First-principles data

* Hf3Si2/AlGaSb2 (001) metal-semiconductor junction: r²SCAN interfacial energy per unit area (γ_int) 0.66 J m⁻²
* VB2 on β-Ga2O3(-201): r²SCAN interfacial energy per unit area (γ_int) 0.08 J m⁻²
* YSi on c-BN(001): r²SCAN interfacial energy per unit area (γ_int) 3.18 J m⁻²
* HfW2/Ge (100) metal-semiconductor junction: r²SCAN interfacial energy per unit area (γ_int) 0.58 J m⁻²
* AgZn/diamond (111) metal-semiconductor junction: r²SCAN interfacial energy per unit area (γ_int) 3.71 J m⁻²
* TiGe2/AlN (0001) metal-semiconductor junction: r²SCAN interfacial energy per unit area (γ_int) 1.20 J m⁻²
* TiPt3/GaN (10-10) metal-semiconductor junction: r²SCAN interfacial energy per unit area (γ_int) 1.32 J m⁻²
* W/Ge (100) metal-semiconductor junction: r²SCAN interfacial energy per unit area (γ_int) 1.73 J m⁻²
* TaNi2Ga/3C-SiC (100) metal-semiconductor junction: r²SCAN interfacial energy per unit area (γ_int) 0.89 J m⁻²
* V2B3/InGaAs2 (110) metal-semiconductor junction: r²SCAN interfacial energy per unit area (γ_int) 1.72 J m⁻²
* Mg/Cd2SeTe (110) metal-semiconductor junction: r²SCAN interfacial energy per unit area (γ_int) -0.73 J m⁻²
* ScGa2/4H-SiC (000-1) metal-semiconductor junction: r²SCAN interfacial energy per unit area (γ_int) 1.48 J m⁻²
* ScAg on CdSe(10-10): r²SCAN interfacial energy per unit area (γ_int) -1.17 J m⁻²
* ZrSi/BeTe (110) metal-semiconductor junction: r²SCAN interfacial energy per unit area (γ_int) 0.22 J m⁻²
* HfGa3 on AlN(000-1): r²SCAN interfacial energy per unit area (γ_int) 1.88 J m⁻²
* YGa6/AlGaAs2 (001) metal-semiconductor junction: r²SCAN interfacial energy per unit area (γ_int) 0.05 J m⁻²
* NiSi/Si (100) metal-semiconductor junction, with segregated Ag: r²SCAN interfacial energy per unit area (γ_int) 1.44 J m⁻²
* SrSi/InGaAs2 (001) metal-semiconductor junction: r²SCAN interfacial energy per unit area (γ_int) -0.86 J m⁻²
* Zr2Pd/Ga2AsP (001) metal-semiconductor junction: r²SCAN interfacial energy per unit area (γ_int) -0.88 J m⁻²
* Zr2Ga on ZnO(000-1): r²SCAN interfacial energy per unit area (γ_int) -6.06 J m⁻²
* Pd5B2/diamond (100) metal-semiconductor junction: r²SCAN interfacial energy per unit area (γ_int) 4.07 J m⁻²
* C49-TiSi2/Ga2AsSb (001) metal-semiconductor junction: r²SCAN interfacial energy per unit area (γ_int) 0.59 J m⁻²
* MoRh3/4H-SiC (0001) metal-semiconductor junction: r²SCAN interfacial energy per unit area (γ_int) 0.22 J m⁻²
* HfN/BAs (110) metal-semiconductor junction: r²SCAN interfacial energy per unit area (γ_int) 1.58 J m⁻²